Computed values

Task: estimate the r2SCAN+U+rVV10 result for CeFeI6 (cerium iron iodide) in P-31m.
Answer: sizes of spin moments (with spin-orbit coupling, Fe) 3.65 μB

Task: estimate the r²SCAN result for La3NiGa intermetallic in C2/m.
Answer: electrons per atom (filled shells, Ga 4s) 1.1, band centre from the Fermi level (filled shells, Ga 4s) -6.13 eV, electrons per atom (filled shells, Ga 4p) 2.1 and band centre from the Fermi level (filled shells, Ga 4p) -1.69 eV

Task: estimate the PBEsol+DMFT result for HfRh4Zn2Si in P4/mmm.
Answer: largest lasting moment of a d shell in the paramagnet 0.030 μB, largest instantaneous moment of a d shell 1.137 μB and mass enhancement of the quasiparticles 1.061

Q: What does r2SCAN+rVV10 give for Sn2AgSbTe4 in P2/m?
A: The width of hyperbolic range is 0.00 eV and the mean interband ε2 from 800 to 2500 nm is 67.

Task: estimate the r²SCAN result for Sc4Cu2AuAl in R-3m.
Answer: colour CIELAB (L*) 73, colour CIELAB (a*) 1, colour CIELAB (b*) 3 and colour CIELAB (C*) 3

Task: estimate the r²SCAN result for WN on α-Ga2O3(0001).
Answer: interface energy -1.33 J/m²

Q: What does PET-OMat-S (machine-learned potential) give for Zn5S2SeTe2 in C2/m?
A: The lowest optical phonon at the zone centre (negative if imaginary) is -54.43 cm⁻¹.

Q: What does r²SCAN give for AgAl3As2Se2 in P-4m2?
A: The electrons per atom (filled shells, Ag 4d) is 9.9, the band centre from the valence band top (filled shells, Ag 4d) is -3.22 eV, the electrons per atom (filled shells, Al 3p) is 1.7, the electrons per atom (filled shells, As 4s) is 1.4, the band centre from the valence band top (filled shells, As 4s) is -11.05 eV and the electrons per atom (filled shells, As 4p) is 3.9.

Task: estimate the HSE06 + SOC result for In0.125Al0.5625Ga0.3125As0.9375P0.0625/Al0.1875Ga0.8125As on GaAs(001).
Answer: electron barrier from the first layer into the second -0.174 eV, hole barrier from the first layer into the second -0.189 eV, calculated first layer's gap 1.90 eV and calculated second layer's gap 1.53 eV

Task: estimate the r²SCAN result for DyCo4B (dysprosium cobalt boride) in P6/mmm.
Answer: unscreened plasma energy of free electrons 3.28 eV, least unscreened plasma energy over polarisations 2.77 eV, lowest plasmon 15.69 eV, plasmonic quality −ε1/ε2 at 633 nm 0.26, sunlight absorbed by an opaque piece 38 % and daylight through a 10 nm film 22 %

Task: estimate the r²SCAN result for Sm in Fm-3m.
Answer: states at the Fermi level per eV per atom of its element (Sm 5d) 1.16

Q: What does r²SCAN give for In2CuIr2FeTi2 in P-4m2?
A: The states at the Fermi level per eV per atom of its element (Ti 3d) is 0.66, the states at the Fermi level per eV per atom of its element (Fe 3d) is 1.02, the states at the Fermi level per eV per atom of its element (Ir 5d) is 0.43, the states at the Fermi level per eV per atom of its element (Cu 3d) is 0.15, the states at the Fermi level per eV per atom of its element (In 5s) is 0.033 and the states at the Fermi level per eV per atom of its element (In 5p) is 0.29.